Q: What does r2SCAN give for cadmium platinum fluoride (CdPtF6) [No. 148]?
A: The electronic contribution to the dielectric constant is 2.83, the lattice contribution to the permittivity ε_latt is 2.32, the optical refractive index is 1.68, the birefringence Δn is 0.044, the optical reflectivity at photon energies below E_g is 0.065 and the high-frequency polarizability α_∞ is 9.98 Å³ per formula unit.